{"formula": "Hf2CN", "sg": "P-3m1, #164", "xc": "PBE", "unit cell volume (4 atoms) [Å³]": 48.89, "volume per atom [Å³]": 12.22}
{"formula": "Mg3Hf2Ru", "sg": "P4/mmm, #123", "xc": "LDA", "cell volume V [Å³]": 115.9, "number of atoms in the cell": 6, "volume per atom [Å³]": 19.31}
{"formula": "La2PdSn3", "sg": "Pmm2, #25", "xc": "r2SCAN", "unit-cell volume (6 atoms) [Å³]": 167.7}
{"formula": "Ba6MgF14", "sg": "R-3, #148", "xc": "r2SCAN", "unit cell volume (hexagonal axes) [Å³]": 1162, "number of atoms in the cell": 63}